- Cs3 O10 P1 U2 in C2/c: DFT-HSE06 theoretical Eg 4.29 eV
- Ti2NbO6 in P-31m: DFT-r2SCAN difference in reflectivity between polarization directions at a wavelength of 633 nm 1 points, mean imaginary relative permittivity ε″ due to interband transitions in the 800–2500 nm range 7.2, spectrally averaged (700–1350 nm) volume-normalised absorption of a small nanosphere in water 14.8 μm² per μm³, spectrally averaged (400–700 nm) volume-normalised absorption of a small nanosphere in water 0.6 μm² per μm³
- Zn4S3Se in Cm: r²SCAN+D3(BJ) ε∞ (isotropic average) 5.606, isotropically averaged refractive index n(λ → ∞) 2.368
- Ni5 P2 Y1 in Immm: DFT-r2SCAN ε1 at 633 nm -3.6, imaginary relative permittivity (2nk) at 633 nm 15
- Mn1 N3 Np2 in Immm: DFT-r2SCAN unsigned on-site spin magnetic moment (Mn, w/ SOC) 2.47 μB, unsigned on-site spin magnetic moment (Np, w/ SOC) 2.67 μB, total spin magnetic moment with spin-orbit coupling 3.54 μB per formula unit
- Mg3(AsO4)2 (trimagnesium diarsenate) in P21/c: DFT-r2SCAN averaged Mg self-IFC 179 N/m, averaged As self-IFC 838 N/m, averaged O self-IFC 287 N/m
- S2 Se4 Sn2 Ta1 in C2/m: HSE06+D3(BJ) (remark: doubtful: it includes the strain energy of another functional's geometry) E_f -0.59 eV/atom
- C9H11AlO2S in P-1: r²SCAN+rVV10 modulus of rigidity (G) 4.4 GPa, tensile modulus 11.4 GPa, Poisson's ratio (μ) 0.30, theoretical density 1.41 g cm⁻³, modulus of hydrostatic compression 9.2 GPa, universal anisotropic index 3.5
- Al2 Sc2 Zr1 in I4/mmm: DFT-PBEsol cell volume per atom 20.0 Å³/atom
- orthorhombic gadolinium(III) fluoride: DFT-r2SCAN single-crystal elastic constant C44 53.8 GPa, single-crystal elastic constant C55 63.4 GPa, single-crystal elastic constant C66 55.6 GPa
- Ni1 Pd2 Zn3 in P4/mmm, (1 0 0) facet, outermost layer NiPd2, subsurface 3 Zn and, on the other side, outermost layer 3 Zn, subsurface NiPd2: DFT-r2SCAN average surface energy of the two slab faces 1.83 J/m², mean direction-averaged surface stress (tensile positive) 1.0 N/m
- Al1 Ca2 Ni2 in C2/c: DFT-r2SCAN intraband plasma frequency 2.65 eV, rms Fermi velocity ⟨v_F²⟩^(1/2) 3.32 ×10⁵ m/s, ρ0 × λ 27.5 ×10⁻¹⁶ Ω m², ħω_p,min 1.89 eV, Drude plasma energy (maximum over directions) 3.60 eV, ρλ product along the best axis 17.1 ×10⁻¹⁶ Ω m²
- Sb1 Si1 V6 in Pm-3: DFT-r2SCAN E_f -0.37 eV/atom
- O9 P3 Pd1 in Cc: DFT-r2SCAN effective density of states at the valence band edge at room temperature 2.1e+20 cm⁻³, energy separation to the next valence band of the same spin 0.00 eV, separation of the valence-band edges of the two spin channels 0.75 eV
- Mg1 Ru1 Zn3 in P2/m: DFT-r2SCAN shortest Zn–Zn bond length 2.50 Å, distance between the nearest ruthenium and zinc atoms 2.66 Å, distance between the nearest magnesium and zinc atoms 2.67 Å, distance between the nearest magnesium and ruthenium atoms 2.68 Å
- Rh1 Sb1 Te1 in Pca21: DFT-r2SCAN theoretical Eg^dir 0.65 eV, theoretical band-gap energy (incl. SOC) 0.40 eV
- Cs5 Np1 O5 in C2/m: r²SCAN+U unsigned on-site spin magnetic moment (Np, w/ SOC) 0.97 μB
- Ga1 O2 V1 in R-3m: r²SCAN+DMFT at 600 K share of the density of states projected onto magnetic ions at the poorer gap edge in dynamical mean-field theory (0 if there is no gap or a wide band sets it) 0.00 %
- Ag4 Au1 O32 Ru3 S8 in P-1: DFT-r2SCAN (remark: the magnetic order is undecided) largest local moment 0.88 μB, μ0M 0.09 T, absolute DOS spin polarization at EF 100 %, ferromagnetic stabilization energy relative to the lowest competing magnetic order 0.1 meV per magnetic atom
- Ga5As3Se3 in Pmm2, O on As's site, site 1c at 0.5 0 0.25: r²SCAN+rVV10 with HSE06 band edges E_ZPL (hole capture, initial charge 0) 0.76 eV, Franck–Condon relaxation energy on hole trapping by the 0 charge state 0.24 eV, mean energy of the phonons coupled to hole capture by a centre of charge 0 18 meV, classical hole capture barrier (q = 0) 0.28 eV, photoluminescence peak energy for radiative recombination of a valence-band hole with the defect in charge state 0 0.52 eV, PL band width W(300 K) for hole capture by the 0 state 0.27 eV
- Hf1 Mg2 Rh4 Zr1 in P4/mmm: DFT-r2SCAN single-crystal elastic constant C11 267 GPa, single-crystal elastic constant C12 115 GPa, single-crystal elastic constant C13 120 GPa, single-crystal elastic constant C33 261 GPa, single-crystal elastic constant C44 76.0 GPa, single-crystal elastic constant C66 74.9 GPa
- Al5 Cu4 Ru1 in C2/m: SCAN+rVV10 (remark: doubtful: it includes the strain energy of another functional's geometry) E_f -0.36 eV/atom
- Ca3Pt2Ge3 in Cmcm: DFT-r2SCAN platinum 5d occupation number per atom 9.1, DOS-weighted average of E − EF over occupied Pt 5d states -3.51 eV, germanium 4s occupation number per atom 1.6, DOS-weighted average of E − EF over occupied Ge 4s states -8.49 eV, germanium 4p occupation number per atom 3.4, DOS-weighted average of E − EF over occupied Ge 4p states -2.62 eV
- lead–hafnium oxide interface: DFT-r2SCAN (remark: a learned potential made the glass) vacuum work function of the electrode cleaved from the insulator 3.85 eV, rigid work of separation 0.238 J/m²
- NiAu6Zn in P4/mmm: DFT-r2SCAN (remark: metallic, and in good metals electrons carry most of the heat) bulk-to-shear modulus ratio 5.76, longitudinal wave speed cL 3.38 km/s, S-wave velocity VS 1.27 km/s, average sound velocity 1.44 km/s, Debye temperature θD 169 K, minimal lattice thermal conductivity (k_min) 0.51 W m⁻¹ K⁻¹
- Ga3 O6 Sc1 in C2/m: DFT-r2SCAN theoretical density 5.22 g cm⁻³, energy relative to competing phases 13 meV per atom, E_coh 5.48 eV/atom
- Ga1 La5 Sn2 in I4/mcm: DFT-r2SCAN modulus of rigidity (G) 19 GPa, tensile modulus 50 GPa
- Co3 Nb1 Si2 in P4/mmm: MACE-MPA-0 (machine-learned potential) cell volume per atom 11.9 Å³/atom
- Ca5 Pt3 in I4/mcm: DFT-r2SCAN volume-normalised absorption cross-section of a small spherical particle in water over 400–700 nm 29 μm²/μm³, volume-normalised absorption cross-section of a small spherical particle in water over 700–1350 nm 5.4 μm²/μm³
- PbZrO3 (lead(II) zirconate) in R-3: r²SCAN+rVV10 and r²SCAN mean longitudinal optical phonon energy 67 meV
- Ag2 Ca4 Rh1 in R-3m: DFT-r2SCAN Bader volume averaged over Ca sites 16.3 Å^3, Bader volume averaged over Rh sites 33.5 Å^3, Bader volume averaged over Ag sites 43.4 Å^3
- Hg4 Pd1 Sr1 in Cmcm: DFT-r2SCAN E_f -0.40 eV/atom